AlB3CoHO8 (space group No. 11) / DFT-r2SCAN / M_tot per f.u.: 0.00 Bohr magnetons
F6K3V (space group No. 166) / r2SCAN+U (remark: the magnetic order is undecided) / M_tot per f.u.: 2.0 Bohr magnetons
Ni3RuSi5V3 (space group No. 160) / BEEF-vdW (remark: another spin order may be lower) / net magnetic moment: 0.81 μB per formula unit
Bi5Ge4Hf (space group No. 25) / r2SCAN+rVV10 / total spin moment: 0.00 μB per formula unit
MnFeCo2 (space group Immm) / DFT-PBE (remark: another spin order may be lower) / total magnetic moment per formula unit: 8.66 μB
AuTa2 (space group No. 136) / DFT-r2SCAN / total spin moment per formula unit: 0.00 μB
CrFe2NZn (space group No. 123) / SCAN (remark: another spin order may be lower) / net moment: 5.56 μB/formula unit
cubic perovskite O3PaRb / DFT-r2SCAN / net magnetic moment: 0.00 μB per formula unit